DFT results

## cubic CoTi [Pm$\bar{3}$m]
LAK results
remark: doubtful
net magnetic moment: 0.90 μB per formula unit

## hexagonal GdRhTe [P6$_3$mc]
r2SCAN meta-GGA results
remark: the magnetic order is undecided
net magnetic moment: 7.01 μB per formula unit

## orthorhombic Ag$_4$Cd$_2$Al$_3$ [Amm2]
r2SCAN meta-GGA results
net magnetic moment: 0.00 μB per formula unit

## triclinic NiNb$_2$O$_6$ [P$\bar{1}$]
r2SCAN+U results
net magnetic moment: 2.00 μB per formula unit

## orthorhombic MgNb$_2$O$_4$ [Pnnm]
r2SCAN meta-GGA results
net magnetic moment: 0.00 μB per formula unit

## Ag14BiIn7Ga6O28 [P-3]
r2SCANh results
net magnetic moment: 0.00 μB per formula unit

## rhombohedral BaZn$_6$Al$_2$ [R$\bar{3}$m]
r2SCAN meta-GGA results
net magnetic moment: 0.00 μB per formula unit

## rhombohedral Cd$_3$Pr [R$\bar{3}$m]
r2SCAN meta-GGA results
net magnetic moment: 0.00 μB per formula unit

## rhombohedral BaNi$_2$V$_2$O$_8$ [R$\bar{3}$]
r2SCAN+U results
net magnetic moment: 0.00 μB per formula unit

## tetragonal MnFeP [P4/nmm]
r2SCAN meta-GGA results
net magnetic moment: 1.85 μB per formula unit

## LiCa3OsO6 [R-3c]
r2SCAN meta-GGA results
net magnetic moment: 0.00 μB per formula unit

## orthorhombic La$_3$Rh$_6$Sb$_5$ [Pmmn]
r2SCAN meta-GGA results
net magnetic moment: 0.00 μB per formula unit

## monoclinic Ba$_6$MgHf$_3$RuOsO$_{18}$ [Pm]
r2SCAN meta-GGA results
net magnetic moment: 0.00 μB per formula unit

## tetragonal Fe$_4$MnGa$_5$ [P4/mmm]
r2SCAN meta-GGA results
remark: another spin order may be lower
net magnetic moment: 11.34 μB per formula unit

## Co4Ni8Zn3Ga [Pm-3m]
r2SCAN meta-GGA results
net magnetic moment: 10.69 μB per formula unit

## monoclinic Rb$_2$(O$_2$)Br [C2/m]
r2SCAN+rVV10 results
net magnetic moment: 0.00 μB per formula unit

## rhombohedral NiBi$_2$SiO$_6$ [R3]
r2SCAN meta-GGA results
remark: another spin order may be lower
net magnetic moment: 2.0 μB per formula unit

## LiCuSnO4 [C2/m]
r2SCAN meta-GGA results
net magnetic moment: 0.00 μB per formula unit

## tetragonal MnRuAl$_2$ [P4/mmm]
r2SCAN meta-GGA results
net magnetic moment: 0.00 μB per formula unit

## orthorhombic CsBe$_4$(BO$_3$)$_3$ [Pnma]
r2SCAN meta-GGA results
net magnetic moment: 0.00 μB per formula unit

## hexagonal FeTiAs [P$\bar{6}$2m]
DFT (PBEsol) results
remark: other calculations of this phase find no net moment
net magnetic moment: 1.58 μB per formula unit

## monoclinic CaIrO$_3$F [P2$_1$/c]
r2SCAN meta-GGA results
net magnetic moment: 0.00 μB per formula unit

## monoclinic CoPtAl$_2$ [P2$_1$]
LDA (VWN) results
net magnetic moment: 0.00 μB per formula unit

## triclinic Li$_2$PbPaBr$_8$ [P$\bar{1}$]
r2SCAN+rVV10 results
net magnetic moment: 1.00 μB per formula unit